| crystal | space group | functional | result |
|---|---|---|---|
| CaF2-type nickel disilicide | - | PET-OMat-S (machine-learned potential) | cell volume 160.1 Å³; number of formula units Z 4 |
| barium zinc oxysulfide (BaZnOS) | No. 63 | BEEF-vdW | conventional cell volume (Z = 4) 324.5 Å³ |
| HgHfI$_{6}$ | No. 148 | SevenNet-0+D3(BJ) (machine-learned potential) | unit cell volume (hexagonal axes) 883.2 Å³; number of formula units Z 3 |
| LiCaP | No. 62 | PBE | unit-cell volume (12 atoms) 229.6 Å³; volume per atom 19.13 Å³ |